Computed values

MgHgZn2Se4 [I-42m], Li on Hg's site
functional: r2SCAN+rVV10 with HSE06 band edges
remark: further charges may be stable
no. of unpaired e⁻ (charge 0): 1
no. of unpaired e⁻ (charge -1): 0.00